Computed values

According to r2SCAN+rVV10, sodium cadmium oxide (Na₄CdO₃) (space group P2₁/c) has a total magnetic moment per formula unit of 0.00 μB.

According to HSE06 hybrid DFT, calcium zinc ruthenium oxide (Ca₇ZnRu₂O₁₂) (space group R32) (remark: another spin order may be lower) has a total magnetic moment per formula unit of 4.00 Bohr magnetons.

At the DFT (PBEsol) level, B2 ErZn (space group Pm-3m) (remark: another spin order may be lower) shows a total magnetic moment of 2.38 μB per formula unit.

According to DFT-LDA, intermetallic Cu₃Co (space group Imm2) (remark: another spin order may be lower) has a total magnetic moment per formula unit of 1.19 μB.

According to optB86b-vdW, PI₃ (space group P6₃) has a magnetic moment of 0.00 μB/formula unit.

At the r2SCAN+rVV10 level, SF₄ (space group Fdd2) shows a magnetic moment of 0.00 μB per formula unit.

At the DFT (PBE) level, half-Heusler NiMnSb (space group F-43m) shows a total magnetic moment per formula unit of 4.00 μB.

According to r2SCAN meta-GGA, zirconium copper antimonide (Zr₂CuSb₃) (space group P-4m2) has a net moment per formula unit of 0.00 μB.

According to r2SCAN meta-GGA, intermetallic Zr₂PdGa₃ (space group P6₃/mmc) has a magnetic moment per formula unit of 1.60 μB.

At the r2SCAN+U level, Rb₂NaVOF₅ (space group I4mm) shows a total spin moment of 1.0 μB/formula unit.

At the DFT (PBE) level, intermetallic MgIn₃ (space group I4/mmm) shows a magnetic moment of 0.00 μB/formula unit.

At the HSE06 hybrid DFT level, LiScIrSb (space group F-43m) shows a net magnetic moment of 0.00 μB/formula unit.